Ni3 Ru1 Si4 Y4 in P-4m2, no. 115 by r2SCAN meta-GGA -> conventional cell volume (12 atoms) 215.0 Å³
Li2MgSbS4 in Imma by r2SCAN meta-GGA -> cell volume V (32 atoms) 585.3 Å³
Cu3 Sr1 in R-3m, no. 166 by r2SCAN meta-GGA -> unit cell volume (hexagonal axes, 12 atoms) 237.0 Å³, volume per atom 19.75 Å³
Al3 In5 P4 Sb4 in R3m, no. 160 by r2SCAN+D3(BJ)-ATM+SOC -> unit-cell volume (hexagonal axes) 1334 Å³, number of atoms in the cell 48
CuTaO3F in P-1 by r2SCAN+U -> unit cell volume 149.9 Å³, number of atoms in the cell 12
Bi2 Rb1 in Fd-3m, no. 227 by r2SCAN+D4 -> unit cell volume 885.5 Å³, number of formula units Z 8, volume per atom 36.90 Å³
Al1 In1 Sb2 in Amm2, no. 38 by PET-OMAD-S (machine-learned potential) -> unit cell volume 600.7 Å³, number of formula units Z 6, volume per atom 25.03 Å³
Nb in Fm-3m, no. 225 by DFT-LDA -> conventional cell volume 70.96 Å³, number of atoms in the cell 4, volume per atom 17.74 Å³
Cu2 Se3 Si1 Te1 Zn1 in Cm, no. 8 by r2SCAN meta-GGA -> unit cell volume 358.7 Å³, number of atoms in the cell 16
F1 N1 Sr1 Zn1 in P4/nmm, no. 129 by PET-MAD-S 1.6 (machine-learned potential) -> unit cell volume 114.0 Å³, number of atoms in the cell 8, volume per atom 14.25 Å³
Hf1 N3 Zr2 in Cmmm, no. 65 by PET-OMat-S (machine-learned potential) -> conventional cell volume 287.3 Å³, number of atoms in the cell 24
O4 Ru1 W1 in Cmmm, no. 65 by DFT (PBE) -> cell volume (Z = 2) 133.3 Å³